First-principles data

Ti2ZrPb3O9 (space group Pm, no. 6)
functional: B3LYP
theoretical smallest direct gap: 3.859 eV

lanthanum chloromolybdate (space group P21/c, no. 14)
functional: r²SCAN
energy above hull: 0.0 meV/atom
cohesive energy: 5.96 eV/atom
density: 4.93 g/cm³

Zn2Ag2Ba3Sb4 (space group P-3m1, no. 164)
functional: r²SCAN+rVV10
mean Bader charge (Ba): 1.32 e
mean Bader charge (Ag): -0.37 e
mean Bader charge (Zn): 0.34 e
mean Bader charge (Sb): -0.97 e

TaRb2OCl5 (space group I4mm, no. 107)
functional: r²SCAN+rVV10
mean Bader charge (Rb): 0.89 e
mean Bader charge (Ta): 2.65 e
mean Bader charge (O): -1.02 e
mean Bader charge (Cl): -0.68 e